Simulation summary

MgNi4O8 [#166] by the spin-polarised Bethe-Salpeter equation (on G0W0's levels from HSE06) → lowest d-d exciton energy (BSE) 1.35 eV